Simulation summary

Within hybrid DFT (HSE06), Hg(IO3)2 (P21) is found to have an electronic permittivity of 4.15, a refractive index of 2.04, a birefringence of 0.093, a reflectance below the gap of 0.117 and an electronic polarisability of 17.0 Å³ per formula unit.
Ba2Co(PO4)2 (P21/c, #14) was studied in hybrid DFT (HSE06), where its electronic permittivity equals 2.83, its refractive index equals 1.68, its birefringence equals 0.020, its reflectance below the gap equals 0.065 and its electronic polarisability equals 17.3 Å³ per formula unit.